Simulation summary

compound & space group & functional & remark & result \\
\hline
cubic RbMnFeF₆ & F-43m & HSE06 & - & cell volume (36 atoms) 542.9 Å³ \\
Bh CoPt & - & SevenNet-l3i5 (machine-learned potential) & - & cell volume 27.43 Å³; number of atoms in the cell 2; volume per atom 13.71 Å³ \\
zinc-blende AlP & F-43m & GFN1-xTB (tight binding) & - & cell volume 172.0 Å³; number of atoms in the cell 8; volume per atom 21.50 Å³ \\
trigonal Cs₂KAt₃ & P-3m1 & r²SCAN+rVV10 & - & cell volume (Z = 1) 330.7 Å³ \\
monoclinic Na₂Ti₆O₁₃ & C2/m & r²SCAN & - & cell volume 511.6 Å³; number of atoms in the cell 42 \\
SbB3N4 & P-6m2 & rVV10 & - & cell volume 93.17 Å³; number of formula units Z 1 \\
La2PdAgGe2 & P-6m2 & PBEsol & - & cell volume 137.3 Å³; number of atoms in the cell 6 \\
antifluorite K₂O & - & r²SCAN & - & cell volume (Z = 4) 259.6 Å³ \\
tetragonal WFe₂Pt₃ & P4/mmm & PET-OMat-S (machine-learned potential) & - & cell volume 87.42 Å³; number of formula units Z 1 \\
orthorhombic Nb₆WAl & Cmmm & TM & - & cell volume (Z = 2) 275.9 Å³ \\
monoclinic Fe₂InBr₈ & Cm & r²SCAN+U+rVV10 & - & cell volume 678.9 Å³; number of formula units Z 2 \\
cubic Sn₃PbS₄ & Pm-3m & LDA & - & cell volume 187.1 Å³; number of formula units Z 1 \\
tetragonal TaVTi₄Ga₂ & I4/mmm & r²SCAN & - & cell volume 257.2 Å³; number of formula units Z 2 \\
beta-Mg₂Si & - & PBE+D3(BJ) & - & cell volume 246.4 Å³; number of atoms in the cell 12; volume per atom 20.53 Å³ \\
tetragonal BaNi₂₀N₄ & P4/mmm & r²SCAN & - & cell volume 301.8 Å³; number of atoms in the cell 25; volume per atom 12.07 Å³ \\
rhombohedral FrLuSe₂ & R-3m & r²SCAN+D3(BJ)-ATM & - & cell volume (hexagonal axes, Z = 3) 379.2 Å³ \\
rhombohedral GaAlSe₃ & R3c & PET-OMAD-S (machine-learned potential) & - & cell volume (hexagonal axes, Z = 6) 624.4 Å³ \\
tetragonal In₄SbBi₃ & I4mm & PBE+D3(BJ) & - & cell volume (Z = 2) 470.0 Å³ \\
orthorhombic TaCoAs & Pnma & r²SCAN & - & cell volume (12 atoms) 165.4 Å³; volume per atom 13.78 Å³ \\
cubic Ga₄PN₃ & P-43m & PBE & - & cell volume (Z = 1) 110.8 Å³ \\
Mg2Hg & Pnma & r²SCAN & - & cell volume 249.1 Å³; number of atoms in the cell 12 \\
orthorhombic Ni₃Sn & Pmmn & r²SCAN & - & cell volume (8 atoms) 100.6 Å³ \\
orthorhombic Ag₁₀Au₂AlIn₃ & Pmmm & PBEsol & - & cell volume 278.0 Å³; number of formula units Z 1; volume per atom 17.38 Å³ \\
wolframite-type ZnWO₄ & - & RPBE & it relaxed far from the starting structure & cell volume 178.7 Å³; number of formula units Z 2 \\